2H-LiNbS₂
functional: r²SCAN
volume of the conventional unit cell: 126.9 Å³
number of formula units Z: 2

rhombohedral Ca₃MoO₆ [#148]
functional: r²SCAN
volume of the conventional unit cell (hexagonal axes, Z = 6): 826.2 Å³

trigonal Ba₂H₃Br [#164]
functional: mBEEF
volume of the conventional unit cell (6 atoms): 136.8 Å³

trigonal Li₃DyP₂ [#164]
functional: r²SCAN
volume of the conventional unit cell (6 atoms): 96.18 Å³
volume per atom: 16.03 Å³